Sn2TiSe5Te (P3m1) | r²SCAN+rVV10 | volume of the conventional unit cell (9 atoms) 234.2 Å³
Zn₄Se₂STe (Cm) | r2SCAN | unit-cell volume (16 atoms) 373.3 Å³
Sc4ZrAl5 (P4/mmm) | r2SCAN | conventional cell volume (Z = 1) 191.5 Å³ | volume per atom 19.15 Å³
Sc₂SeTe (R3̄m) | PET-OMat-S (machine-learned potential) | volume of the conventional unit cell (hexagonal axes) 276.7 Å³ | number of atoms in the cell 12
intermetallic Fe₅In (Cmmm) | r2SCAN | cell volume V 159.4 Å³ | number of atoms in the cell 12
In (I4/mmm) | PBE | conventional cell volume 54.91 Å³ | number of atoms in the cell 2
La₂BC₃ (Amm2) | PBEsol | unit-cell volume (Z = 2) 206.6 Å³ | volume per atom 17.22 Å³
LaTlTeSe (P3m1) | r²SCAN+rVV10 | unit-cell volume (Z = 1) 139.4 Å³